First-principles data

CHGNet 0.3.0 (machine-learned potential) run on Ti3Co2PtSi3 [Cm] finished: volume of the unit cell (18 atoms) = 270.6 Å³
r2SCAN+rVV10 run on MnPtSe4 [C2/m] finished: volume of the unit cell (12 atoms) = 254.9 Å³
MS-PBEl run on Ti₃Au [P4/mmm, No. 123] finished: volume of the conventional unit cell (Z = 1) = 68.08 Å³
r²SCAN run on hexagonal MoP finished: cell volume (Z = 1) = 28.84 Å³
r²SCAN run on NbS [P4/nmm, No. 129] finished: volume of the unit cell (4 atoms) = 63.73 Å³
r2SCANh run on Zn16TlGe8Si8As31 [P1] finished: unit cell volume = 1416 Å³, number of formula units Z = 1, volume per atom = 22.12 Å³
r²SCAN run on Zr2ScPt3Zn3 [Amm2] finished: cell volume (18 atoms) = 312.0 Å³
HSE06 run on CsKSF6 [P312] finished: volume of the conventional unit cell (9 atoms) = 198.0 Å³, volume per atom = 22.00 Å³
r²SCAN run on Al₂MoO₆ [P2₁/c, No. 14] finished: conventional cell volume (Z = 4) = 391.3 Å³
PBEsol run on Na₂FCl [R-3m, No. 166] finished: unit-cell volume (hexagonal axes, Z = 3) = 203.3 Å³
MACE-MPA-0 (machine-learned potential) run on Ti8BiO7 [Cmmm] finished: cell volume (32 atoms) = 407.4 Å³, volume per atom = 12.73 Å³
PBE run on Cs₂PtBi₂ [Cmmm, No. 65] finished: unit cell volume = 424.0 Å³, number of atoms in the cell = 10